Calculated properties

[r2SCAN+rVV10] Si2Te in Cmcm: K/μ = 1.76, longitudinal sound velocity vL = 4.12 km s⁻¹, transverse acoustic velocity = 2.34 km s⁻¹, average elastic wave velocity vm = 2.60 km s⁻¹, θD = 262 K, theoretical minimum κL = 0.56 W m⁻¹ K⁻¹
[r2SCAN] Ru2VGa in Fm-3m: K/μ = 1.99, longitudinal sound velocity vL = 6.59 km s⁻¹, transverse acoustic velocity = 3.61 km s⁻¹, average elastic wave velocity vm = 4.03 km s⁻¹, θD = 506 K, theoretical minimum κL = 1.4 W m⁻¹ K⁻¹
[r2SCAN] Pd2Ag in I4/mmm (remark: metallic, and in good metals electrons carry most of the heat): K/μ = 2.99, longitudinal sound velocity vL = 4.42 km s⁻¹, transverse acoustic velocity = 2.13 km s⁻¹, average elastic wave velocity vm = 2.39 km s⁻¹, θD = 285 K, theoretical minimum κL = 0.77 W m⁻¹ K⁻¹
[r2SCAN] TmMn₄Al₈ in I4/mmm (remark: metallic, and in good metals electrons carry most of the heat): K/μ = 1.15, longitudinal sound velocity vL = 6.46 km s⁻¹, transverse acoustic velocity = 4.10 km s⁻¹, average elastic wave velocity vm = 4.50 km s⁻¹, θD = 540 K, theoretical minimum κL = 1.3 W m⁻¹ K⁻¹
[r2SCAN] Fe₂Pt₉Zn in P4/mmm (remark: metallic, and in good metals electrons carry most of the heat): K/μ = 2.65, longitudinal sound velocity vL = 4.50 km s⁻¹, transverse acoustic velocity = 2.25 km s⁻¹, average elastic wave velocity vm = 2.53 km s⁻¹, θD = 307 K, theoretical minimum κL = 0.84 W m⁻¹ K⁻¹
[r2SCAN] Ir₂Zn₃Sn₂ in P6₃/mmc (remark: metallic, and in good metals electrons carry most of the heat): K/μ = 3.21, longitudinal sound velocity vL = 4.25 km s⁻¹, transverse acoustic velocity = 1.99 km s⁻¹, average elastic wave velocity vm = 2.25 km s⁻¹, θD = 257 K, theoretical minimum κL = 0.68 W m⁻¹ K⁻¹
[r2SCAN] Mg₄PtSn in C2/c (remark: metallic, and in good metals electrons carry most of the heat): K/μ = 2.59, longitudinal sound velocity vL = 3.36 km s⁻¹, transverse acoustic velocity = 1.70 km s⁻¹, average elastic wave velocity vm = 1.90 km s⁻¹, θD = 202 K, theoretical minimum κL = 0.48 W m⁻¹ K⁻¹
[r2SCAN] Ho₂Fe₁₇C₃ in R3̄m (remark: metallic, and in good metals electrons carry most of the heat): K/μ = 1.88, longitudinal sound velocity vL = 5.75 km s⁻¹, transverse acoustic velocity = 3.21 km s⁻¹, average elastic wave velocity vm = 3.57 km s⁻¹, θD = 459 K, theoretical minimum κL = 1.3 W m⁻¹ K⁻¹